Within DFT (r2SCAN), rhombohedral InKO2 (space group No. 166) is found to have a net magnetic moment μ of 0.0 μ_B/atom.